At the DFT (r2SCAN) level, the yttrium gold silicide YAu2Si (Pnma) shows a N_4d(EF) of Y in states/(eV·Y atom) of 0.47, a N_5d(EF) of Au in states/(eV·Au atom) of 0.085 and a N_3p(EF) of Si in states/(eV·Si atom) of 0.33.
According to DFT (r2SCAN), In4GaBi intermetallic (P4/mmm) has a N_5s(EF) of In in states/(eV·In atom) of 0.12, a N_5p(EF) of In in states/(eV·In atom) of 0.29, a N_4s(EF) of Ga in states/(eV·Ga atom) of 0.075, a N_4p(EF) of Ga in states/(eV·Ga atom) of 0.34, a N_6s(EF) of Bi in states/(eV·Bi atom) of 0.035 and a N_6p(EF) of Bi in states/(eV·Bi atom) of 0.49.
At the DFT (r2SCAN) level, Ca4RhAu3 intermetallic (R-3m) shows a N_3d(EF) of Ca in states/(eV·Ca atom) of 0.52, a N_4d(EF) of Rh in states/(eV·Rh atom) of 0.27 and a N_5d(EF) of Au in states/(eV·Au atom) of 0.034.
According to DFT (r2SCAN), the strontium iron ruthenium arsenide SrFeRuAs2 (I-4m2) has a N_4d(EF) of Sr in states/(eV·Sr atom) of 0.081, a N_3d(EF) of Fe in states/(eV·Fe atom) of 0.26, a N_4d(EF) of Ru in states/(eV·Ru atom) of 0.41, a N_4s(EF) of As in states/(eV·As atom) of 0.010 and a N_4p(EF) of As in states/(eV·As atom) of 0.089.
At the DFT (r2SCAN) level, Gd2Ir3Ge5 (Ibam) shows a N_5d(EF) of Gd in states/(eV·Gd atom) of 0.40, a N_4f(EF) of Gd in states/(eV·Gd atom) of 0.038, a N_5d(EF) of Ir in states/(eV·Ir atom) of 0.33, a N_4s(EF) of Ge in states/(eV·Ge atom) of 0.032 and a N_4p(EF) of Ge in states/(eV·Ge atom) of 0.23.
At the DFT (r2SCAN) level, the scandium magnesium indium carbide Sc2MgInC (P4/mmm) shows a N_3d(EF) of Sc in states/(eV·Sc atom) of 0.61, a N_5s(EF) of In in states/(eV·In atom) of 0.019, a N_5p(EF) of In in states/(eV·In atom) of 0.84 and a N_2p(EF) of C in states/(eV·C atom) of 0.28.
According to DFT (r2SCAN), Ba2NiPo3O12 (R-3m) has a N_5d(EF) of Ba in states/(eV·Ba atom) of 0.011, a N_3d(EF) of Ni in states/(eV·Ni atom) of 0.42, a N_6p(EF) of Po in states/(eV·Po atom) of 0.008 and a N_2p(EF) of O in states/(eV·O atom) of 0.092.
At the DFT (r2SCAN) level, Ba2Pd2Zn3 (C2/m) shows a N_5d(EF) of Ba in states/(eV·Ba atom) of 0.71, a N_4d(EF) of Pd in states/(eV·Pd atom) of 0.12 and a N_3d(EF) of Zn in states/(eV·Zn atom) of 0.007.
According to DFT (r2SCAN), HfCuAl intermetallic (P-6m2) has a N_5d(EF) of Hf in states/(eV·Hf atom) of 0.92, a N_3d(EF) of Cu in states/(eV·Cu atom) of 0.12 and a N_3p(EF) of Al in states/(eV·Al atom) of 0.21.
According to DFT (r2SCAN), LaCoRu intermetallic (Imma) has a N_5d(EF) of La in states/(eV·La atom) of 0.32, a N_4f(EF) of La in states/(eV·La atom) of 0.060, a N_3d(EF) of Co in states/(eV·Co atom) of 0.76 and a N_4d(EF) of Ru in states/(eV·Ru atom) of 0.50.
At the DFT (r2SCAN) level, CaRh6SiSb3 (P-6m2) shows a N_3d(EF) of Ca in states/(eV·Ca atom) of 0.16, a N_4d(EF) of Rh in states/(eV·Rh atom) of 0.46, a N_3p(EF) of Si in states/(eV·Si atom) of 0.14, a N_5s(EF) of Sb in states/(eV·Sb atom) of 0.030 and a N_5p(EF) of Sb in states/(eV·Sb atom) of 0.25.
At the DFT (r2SCAN) level, Pd6AgZn5 intermetallic (Immm) shows a N_4d(EF) of Pd in states/(eV·Pd atom) of 0.11, a N_4d(EF) of Ag in states/(eV·Ag atom) of 0.045 and a N_3d(EF) of Zn in states/(eV·Zn atom) of 0.006.
According to DFT (r2SCAN), Pr2Co2Al intermetallic (Immm) has a N_5d(EF) of Pr in states/(eV·Pr atom) of 0.58, a N_3d(EF) of Co in states/(eV·Co atom) of 0.45 and a N_3p(EF) of Al in states/(eV·Al atom) of 0.46.
At the DFT (r2SCAN) level, CoRhIr2 intermetallic (I4/mmm) shows a N_3d(EF) of Co in states/(eV·Co atom) of 0.75, a N_4d(EF) of Rh in states/(eV·Rh atom) of 0.41 and a N_5d(EF) of Ir in states/(eV·Ir atom) of 0.69.
At the r2SCAN+rVV10 level, Ba2AgBi2 intermetallic (C2/m) shows a N_5d(EF) of Ba in states/(eV·Ba atom) of 0.033, a N_4d(EF) of Ag in states/(eV·Ag atom) of 0.007, a N_6s(EF) of Bi in states/(eV·Bi atom) of 0.008 and a N_6p(EF) of Bi in states/(eV·Bi atom) of 0.056.
At the DFT (r2SCAN) level, Ti4Fe3Co intermetallic (Pmmm) shows a N_3d(EF) of Ti in states/(eV·Ti atom) of 0.30, a N_3d(EF) of Fe in states/(eV·Fe atom) of 0.42 and a N_3d(EF) of Co in states/(eV·Co atom) of 0.25.